Calculated properties

At the MS1 level, Ti₃NiS₆ (R3̄, rhombohedral) shows a theoretical bandgap energy of 0.00 eV. In the lab, Ni0.3333TiS2 (alloy) shows a band gap of 0 eV (a metal, no gap).